DFT results

r²SCAN run on tetragonal TlNi2S2 (I4/mmm, tetragonal) finished: magnetic moment = 0.00 μB/formula unit
r²SCAN+U run on monoclinic Bi2MnFeO6 (Pc, monoclinic) finished: magnetic moment = 0.00 μB per formula unit
r²SCAN+rVV10 run on BaAg2RhCl8 (P-1) finished: magnetic moment per formula unit = 0.89 μB
r²SCAN run on orthorhombic TaCo4Ga3 (Pmmn, orthorhombic) finished: magnetic moment = 2.59 μB per formula unit